{"formula": "MgCr3Ni4O12", "sg": "Im-3", "xc": "PBE+U", "cell volume V (40 atoms) [Å³]": 392.0}
{"formula": "RbNaI2O6", "sg": "Pm", "xc": "SevenNet-0 (machine-learned potential)", "cell volume [Å³]": 193.0, "number of formula units Z": 1}
{"formula": "MgCd2Se3", "sg": "P63mc", "xc": "GGA-PBE", "cell volume [Å³]": 346.2, "number of formula units Z": 2}
{"formula": "LuNaSSe", "sg": "I41md", "xc": "PET-MAD-S 1.6 (machine-learned potential)", "volume of the unit cell (Z = 4) [Å³]": 358.5, "volume per atom [Å³]": 22.41}
{"formula": "Rb4P2Se9", "sg": "C2/c", "xc": "r2SCAN+rVV10", "unit cell volume (60 atoms) [Å³]": 1918}
{"formula": "UTcC2", "sg": "Pnma", "xc": "PET-OMat-S (machine-learned potential)", "cell volume [Å³]": 194.7, "number of formula units Z": 4}
{"formula": "Sn3SSe5", "sg": "R3", "xc": "r2SCAN+D3(BJ)", "unit-cell volume (hexagonal axes, 27 atoms) [Å³]": 695.9}
{"formula": "In2Tl2Al3Sb7", "sg": "R3m", "xc": "r²SCAN", "unit cell volume (hexagonal axes, Z = 3) [Å³]": 1398, "volume per atom [Å³]": 33.28}
{"formula": "TiCoH3", "sg": "Cmcm", "xc": "r²SCAN", "unit-cell volume [Å³]": 136.8, "number of formula units Z": 4, "volume per atom [Å³]": 6.840}
{"formula": "HgIn4As4S", "sg": "R3m", "xc": "r²SCAN", "volume of the unit cell (hexagonal axes, 30 atoms) [Å³]": 842.8}
{"formula": "Sc6IrGe2", "sg": "P-62m", "xc": "r²SCAN", "unit cell volume [Å³]": 184.8, "number of formula units Z": 1, "volume per atom [Å³]": 20.53}
{"formula": "CuPt-ordered InGaP2", "sg": "R3m", "xc": "PET-OMat-S+D3(BJ) (machine-learned potential)", "cell volume (hexagonal axes, 12 atoms) [Å³]": 274.2, "volume per atom [Å³]": 22.85}